Simulation summary

WC run on WCo4Al [P-3m1, trigonal] (remark: another spin order may be lower) finished: total magnetic moment = 4.24 μB per formula unit
r2SCAN+U run on GaCrF6 [Imma] finished: magnetic moment = 0.00 μB/formula unit
Hartree-Fock run on RbCrS2O8 [P-3, trigonal] finished: magnetic moment = 3.0 μB/formula unit
r²SCAN run on SrTiCu [P4mm] finished: magnetic moment per formula unit = 0.00 μB
GGA-PBEsol run on MnCoGe [Pnma] finished: magnetic moment per formula unit = 3.60 μB
r²SCAN run on Cu5Zn2Si [I4/mmm, tetragonal] finished: net moment per formula unit = 0.00 μB
LDA (VWN) run on LaIrSbO6 [P312, trigonal] finished: net moment per formula unit = 0.93 μB
r²SCAN run on LiCaPd [P4/nmm, tetragonal] finished: total spin moment = 0.00 μB per formula unit
HSEsol run on Mg4Cd4Zn7GeSe16 [P1, triclinic] finished: total magnetic moment per formula unit = 0.00 μB
HSE06+D3(BJ) run on vanadium(IV) telluride (VTe2) [P63mc, hexagonal] (remark: another spin order may be lower) finished: magnetic moment = 1.59 μB/formula unit
r2SCAN+rVV10 run on sodium hydride (NaH) [P63/mmc, hexagonal] finished: magnetic moment = 0.00 μB per formula unit
r²SCAN run on Mo3NiPt2 [P21/m, monoclinic] finished: total spin moment per formula unit = 0.00 μB
r²SCAN run on NbIn5Al [P-1, triclinic] finished: magnetic moment = 0.00 μB per formula unit
optB88-vdW run on V5Te4 [I4/m, tetragonal] (remark: another spin order may be lower) finished: total spin moment = 0.58 μB per formula unit
r²SCAN run on Ta2CS [P63/mmc] finished: total spin moment per formula unit = 0.00 μB
rMS-RPBEl run on Hf4Mn [Ibam, orthorhombic] (remark: another spin order may be lower) finished: magnetic moment = 1.02 μB/formula unit